DFT results

DFT (r2SCAN) gives Sc2Pd2Tl [Cmmm] a magnetic moment of 0.00 μB per formula unit.
DFT (r2SCAN) predicts that Hf2TiNbO8 [I-4m2, tetragonal] (remark: another spin order may be lower) has a magnetic moment of 1.00 μB/formula unit.
r2SCAN+rVV10 gives Mn3Se2S [P-6m2, hexagonal] a total spin moment of 0.00 μB/formula unit.
hybrid DFT (HSE06) predicts that NaVSe2 [R-3m, rhombohedral] has a magnetic moment per formula unit of 2.0 μB.
r2SCAN+U predicts that BiMnO4 [I41/amd, tetragonal] has a magnetic moment of 2.00 μB/formula unit.
DFT (r2SCAN) predicts that SrGa2As2O7 [R32, rhombohedral] has a net moment per formula unit of 0.00 μB.
DFT (LDA) predicts that MnFe2In3 [P4/mmm, tetragonal] (remark: another spin order may be lower) has a magnetic moment of 6.73 μB per formula unit.
DFT (r2SCAN) gives Zr4CoPd4Pb4 [P-42m, tetragonal] (remark: the magnetic order is undecided) a magnetic moment of 1.05 μB/formula unit.
DFT (r2SCAN) predicts that AgScPuS4 [Imma, orthorhombic] has a total magnetic moment per formula unit of 0.00 μB.
hybrid DFT (HSE06) predicts that CuAlCl4 [I-4] has a total spin moment of 0.00 μB/formula unit.
hybrid DFT (HSE06) gives Sn2VMo2Se10 [P-3m1, trigonal] (remark: another spin order may be lower) a net moment of 1.22 μB/formula unit.
DFT (r2SCAN) gives Al2(CN2)3 [R-3c, rhombohedral] a magnetic moment of 0.00 μB/formula unit.
DFT (r2SCAN) gives FeCo3 [Immm] a net magnetic moment of 8.6 μB/formula unit.
DFT (r2SCAN) gives Sm3Ni3Sb4 [I-43d] (remark: 4f moments left out) a total spin moment per formula unit of 0.00 μB.
DFT (r2SCAN) gives FeCo2 [Fmmm] a total spin moment of 6.6 μB/formula unit.
SOGGA gives Sr2FeZnO6 [Fm-3m, cubic] a total magnetic moment of 4.00 μB/formula unit.